Calculated properties

Within vdW-DF-cx, trigonal CsNO$_3$ is found to have a volume of the unit cell of 789.3 Å³ and a number of formula units Z of 9.

ScIrNiGa (P6$_3$mc, no. 186) was studied in PET-OMat-S (machine-learned potential), where its unit cell volume equals 126.7 Å³ and its number of atoms in the cell equals 8.

CdCr$_2$S$_4$ thiospinel was studied in B3LYP, where its cell volume V (56 atoms) equals 1133 Å³.

Within AM05, CaLaCd2Si2 (Imm2) (remark: doubtful: it relaxed to a cell whose proportions differ from the given one's by over 8%) is found to have a unit cell volume of 554.9 Å³ and a number of atoms in the cell of 24.

delafossite CuScO$_2$ (R$\bar{3}$m, no. 166) was studied in DFT-r2SCAN, where its volume of the conventional unit cell (hexagonal axes, Z = 3) equals 153.9 Å³.

Within rev-vdW-DF2, Pt$_2$SeS (Fmmm, no. 69) is found to have a volume of the conventional unit cell of 654.8 Å³ and a number of formula units Z of 8.

Within PET-OMat-S (machine-learned potential), rutile HfO$_2$ (P4$_2$/mnm, no. 136) is found to have a conventional cell volume of 76.17 Å³ and a number of formula units Z of 2.

Within DFT-r2SCAN, Sc$_2$TlS (R$\bar{3}$m, no. 166) is found to have a cell volume V (hexagonal axes) of 252.2 Å³ and a number of formula units Z of 3.

Within PET-OMAD-S (machine-learned potential), Pt$_5$Sn (P$\bar{1}$, no. 2) is found to have a cell volume V (6 atoms) of 94.16 Å³ and a volume per atom of 15.69 Å³.

Within r2SCAN+rVV10, K$_2$TlP$_7$ (Cc, no. 9) is found to have a volume of the unit cell of 1064 Å³, a number of atoms in the cell of 40 and a volume per atom of 26.60 Å³.

CuMg$_{15}$Ni$_{16}$O$_{32}$ (I4/mmm, no. 139) was studied in r2SCAN+U, where its conventional cell volume (128 atoms) equals 1176 Å³.

Within r2SCAN+D4, tetragonal ZrAl$_3$ is found to have a unit cell volume (16 atoms) of 273.4 Å³ and a volume per atom of 17.09 Å³.

Within DFT-r2SCAN, Ag2AlBO4 (I-4) is found to have a unit cell volume (16 atoms) of 173.8 Å³.

Within DFT (LDA), Cu$_2$SiS$_3$ (Imm2, no. 44) is found to have a conventional cell volume (Z = 2) of 200.5 Å³.

BSe (R$\bar{3}$m, no. 166) was studied in r2SCAN+D3(BJ), where its conventional cell volume (hexagonal axes) equals 193.8 Å³ and its number of atoms in the cell equals 12.

Within rVV10, Bi2Te2S (C2/m) is found to have a conventional cell volume of 328.3 Å³ and a number of formula units Z of 2.